Computed values

formula & symmetry & functional & remark & result \\
\hline
Rb2Bi2(SeO3)3F2 & No. 8 & r2SCAN & signs depend on the cell's orientation & piezoelectric stress coefficient (e31) 0.30 C/m²; piezoelectric stress coefficient (e32) 0.45 C/m²; piezoelectric stress coefficient (e33) 0.12 C/m²; piezoelectric stress coefficient (e35) -0.22 C/m² \\
AgCuAl2Se4 & No. 121 & r2SCAN & signs depend on the cell's orientation & piezoelectric stress coefficient (e14) -0.04 C/m²; piezoelectric stress coefficient (e36) -0.09 C/m² \\
HgAl2S4 & No. 82 & r2SCAN & signs depend on the cell's orientation & piezoelectric stress coefficient (e14) 0.34 C/m²; piezoelectric stress coefficient (e15) -0.21 C/m²; piezoelectric stress coefficient (e31) -0.14 C/m²; piezoelectric stress coefficient (e36) 0.23 C/m² \\
AgCrHfS4 & No. 8 & r²SCAN and PBEsol+U & signs depend on the cell's orientation & piezoelectric stress coefficient (e11) 0.06 C/m²; piezoelectric stress coefficient (e12) -0.04 C/m²; piezoelectric stress coefficient (e13) 0.04 C/m²; piezoelectric stress coefficient (e15) -0.09 C/m²; piezoelectric stress coefficient (e24) 0.03 C/m²; piezoelectric stress coefficient (e26) 0.62 C/m² \\
tantalum oxide phosphate & No. 9 & r2SCAN & signs depend on the cell's orientation & piezoelectric stress coefficient (e31) 0.18 C/m²; piezoelectric stress coefficient (e32) -0.53 C/m²; piezoelectric stress coefficient (e33) 7.14 C/m²; piezoelectric stress coefficient (e35) 5.44 C/m² \\
AsS2 & No. 5 & r²SCAN+rVV10 and r²SCAN & signs depend on the cell's orientation & piezoelectric stress coefficient (e34) -0.07 C/m²; piezoelectric stress coefficient (e36) 0.01 C/m² \\